First-principles data

Ba₂Ho(BO₃)₂Cl (space group #11), Mg dopant on a Ho site / r2SCAN with HSE06 band edges (remark: further charges may be stable) / zero-phonon transition energy for electron capture by the q = 0 defect: 4.32 eV / lattice relaxation energy for electron capture by the 0 charge state: 1.31 eV / average phonon energy for electron capture in charge state 0: 76 meV / lower limit of the Huang-Rhys parameter for electron capture at q = 0: 17.4 / classical barrier for nonradiative electron capture in the 0 charge state: 1.73 eV / emission peak energy for radiative electron capture in charge state 0: 3.01 eV
CuCdGaS3 (space group Cm) / HSE06+SOC / undoped electrical conductivity over relaxation time along the best-conducting direction at 900 K: 0.0015 ×10¹⁸ per Ω m s / σ/τ (no doping, second principal direction, T = 900 K): 0.00095 ×10¹⁸ per Ω m s / undoped electrical conductivity over relaxation time along the third principal axis at 900 K: 0.00079 ×10¹⁸ per Ω m s
Sc₄Ru₃Ag (space group #166) / r2SCAN / Im ε_inter at ħω = 3 eV: 11 / Im ε_inter at ħω = 5 eV: 12
Fe₅Sb₄ (space group #87) / r2SCAN / computed VBM–CBM gap: 0.00 eV
barite-type RbClO₄ / r2SCAN / E_f: -0.74 eV/atom; vs experiment: formation enthalpy = -103.87 kcal/mol (298 K)
MnV₃P₂ (space group #107) / PET-OMat-S (machine-learned potential) / frequency of the lowest Γ-point optical mode (negative values denote imaginary frequencies): 133.4 cm-1
K₂Pb₅Cl₁₂ (space group #12) / r2SCAN+rVV10 / main component Vzz of the EFG tensor at K: -1.19 ×10²¹ V/m² / K quadrupolar asymmetry parameter ηQ: 0.97 / size of the K NMR quadrupolar coupling CQ: 1.73 MHz / frequency of the uppermost K NQR line: 0.993 MHz
antifluorite Na₂O, 300 K / r2SCAN / 50% quantile of the κL-weighted phonon frequency distribution: 121 cm-1 / 90% quantile of the κL-weighted phonon frequency distribution: 229 cm-1
Zr₂Ru₅Si₂Sb (space group #127) / r2SCAN / total magnetic moment per atom: 0.03 μ_B/atom
orthorhombic ZnSiN₂(1 1 0) (space group #33) / r2SCAN / surface ionisation energy: 5.04 eV
Ag₂Al₂SnS₆ (space group #12) / r2SCAN shifted to the HSE06 gap / long-wavelength refractive index: 2.42 / high-frequency dielectric constant: 5.86 / index of refraction at 589 nm: 2.56 / optical anisotropy Δn in the long-wavelength limit: 0.084 / birefringence at a wavelength of 589 nm: 0.080 / direct optical absorption onset E_onset at 1 μm⁻¹: 3.04 eV
Mn₂CuGa₄ (space group #139) / r2SCAN / nearest-neighbour bond length d(Cu–Ga): 2.58 angstrom / nearest-neighbour bond length d(Mn–Ga): 2.58 angstrom